DFT results

crystal & space group & case & functional & surface ionization energy [eV] \\
\hline
Cs2BaI4 & C2/m & (010) surface, 12.7 Å film & SG4 & 5.26 \\